Simulation summary

* trirutile-type Li2GeF6: r2SCAN meta-GGA conventional cell volume (Z = 2) 182.7 Å³
* Zr2Hf3S8Te2 [Cm]: HSE06+D3 cell volume 752.3 Å³, number of formula units Z 2, volume per atom 25.08 Å³
* MoSe3 [Imma]: PBEsol+U unit-cell volume (16 atoms) 359.5 Å³
* Cu2IrLa2 [C2/m]: r2SCAN meta-GGA conventional cell volume 458.2 Å³, number of atoms in the cell 20
* VCo3Se4 [P-43m]: HSE06 hybrid DFT volume of the unit cell 147.4 Å³, number of atoms in the cell 8
* GaCuNiLa [R3m]: r2SCAN+rVV10 cell volume (hexagonal axes, 12 atoms) 223.8 Å³
* NbCoSr3N4 [P-1]: r2SCAN meta-GGA cell volume 355.1 Å³, number of atoms in the cell 18
* Sn8PdFe7Cu16Se32 [I-42m]: r2SCAN meta-GGA conventional cell volume (128 atoms) 2944 Å³
* ScGaSiO5 [P4mm]: r2SCAN meta-GGA unit cell volume 89.92 Å³, number of formula units Z 1, volume per atom 11.24 Å³
* HfGe2SiO8 [Pmmm]: DFT (PBE) unit cell volume 121.7 Å³, number of atoms in the cell 12
* IrRh24Co23As24 [Pm]: r2SCAN meta-GGA volume of the unit cell (Z = 1) 938.2 Å³, volume per atom 13.03 Å³
* GaInSeTe [R3m]: PET-OMAD-S+D3(BJ) (machine-learned potential) unit cell volume (hexagonal axes) 330.8 Å³, number of formula units Z 3